Calculated properties

ScCr3O9 (space group Cc)
functional: r2SCAN+U
distance to the next valence band of its spin: 0.13 eV